DFT results

r²SCAN+rVV10 gives As1 Ir1 Te1 (space group P2_13) a net magnetisation of 0.00 μB per formula unit. DFT (r2SCAN) predicts that B3 La3 Li2 O10 (space group Cm) has a net magnetisation of 0.00 μB per formula unit. r²SCAN+rVV10 gives Pa1 Rb1 Se2 (space group R-3m) a net magnetisation of 0.00 μB per formula unit. DFT (r2SCAN) predicts that Co3 Ge4 Ni1 Y2 (space group P-4m2) has a net magnetisation of 0.00 μB per formula unit. HSE06+D3 gives Sb3O2F5 (space group P2/c) a net magnetisation of 0.00 μB per formula unit. r²SCAN+rVV10 gives Ba1 Bi2 F10 O1 (space group P-1) a net magnetisation of 0.00 μB per formula unit. DFT (r2SCAN) gives C2 Nb2 V1 (space group C2/m) a net magnetisation of 0.00 μB per formula unit. rev-vdW-DF2 gives I1 Te1 Ti1 (space group P-3m1) (remark: the magnetic order is undecided) a net magnetisation of 0.89 μB per formula unit. r²SCAN+U predicts that spinel cobalt chromite (space group Fd-3m) has a net magnetisation of 3.00 μB per formula unit. hybrid DFT (HSE06) predicts that Li3 Nb1 S4 (space group P-43m) has a net magnetisation of 0.00 μB per formula unit. DFT (r2SCAN) gives cesium hexafluorostannate (space group P-3m1) a net magnetisation of 0.00 μB per formula unit. DFT (PBE) predicts that Al6 La2 Mg2 Pd9 (space group R-3m) has a net magnetisation of 0.00 μB per formula unit. DFT (PBEsol) predicts that Ti4AlC3 (space group P63/mmc) has a net magnetisation of 0.00 μB per formula unit. vdW-DF2 predicts that Cl3 F1 Fe1 Tl2 (space group Immm) (remark: not the ground state) has a net magnetisation of 4.00 μB per formula unit. DFT (r2SCAN) gives Ge1 Si7 Y8 (space group C2) a net magnetisation of 0.00 μB per formula unit. r²SCAN+U gives Ba1 Hf1 Ni2 O6 (space group Pmma) (remark: the magnetic order is undecided) a net magnetisation of 2.0 μB per formula unit. EV93 gives Ga6 Mn5 (space group Immm) (remark: another spin order may be lower) a net magnetisation of 13.92 μB per formula unit. HSE12s predicts that Co2Cu5 (space group C2/m) (remark: another spin order may be lower) has a net magnetisation of 3.93 μB per formula unit. r²SCAN+rVV10 gives KNa2Cl7 (space group I4/mmm) a net magnetisation of 0.00 μB per formula unit. r²SCAN+rVV10 gives Hg8Bi (space group P-1) a net magnetisation of 0.00 μB per formula unit. M06-SX predicts that Cr3 Sn2 Te8 (space group C2/m) (remark: another spin order may be lower) has a net magnetisation of 8.95 μB per formula unit. DFT (r2SCAN) gives Ca1 O3 Po1 (space group R-3) a net magnetisation of 0.00 μB per formula unit. DFT (r2SCAN) gives Mg2 Nd5 (space group C2/c) (remark: 4f moments left out) a net magnetisation of 0.00 μB per formula unit. WC gives Au6 Li1 Mn1 (space group C2/m) (remark: another spin order may be lower) a net magnetisation of 4.41 μB per formula unit. DFT (r2SCAN) predicts that Cu4 Se1 Te1 (space group P3m1) has a net magnetisation of 0.00 μB per formula unit. r²SCAN+rVV10 predicts that As2 Bi17 (space group R3m) has a net magnetisation of 0.00 μB per formula unit. DFT (r2SCAN) gives Ba1 Br1 Sb1 (space group Pnma) a net magnetisation of 0.00 μB per formula unit. DFT (r2SCAN) predicts that Fe4 Ni1 Pd15 (space group P4/mmm) has a net magnetisation of 19.70 μB per formula unit. r²SCAN+rVV10 gives Hg1 N1 Sc3 (space group Pm-3m) a net magnetisation of 0.00 μB per formula unit. r²SCAN+rVV10 predicts that Cr4 O12 Rb3 (space group R3) has a net magnetisation of 0.00 μB per formula unit. DFT (r2SCAN) predicts that spinel Lu2MgSe4 has a net magnetisation of 0.00 μB per formula unit. HSE12 predicts that europium polonide (space group Fm-3m) has a net magnetisation of 7.0 μB per formula unit.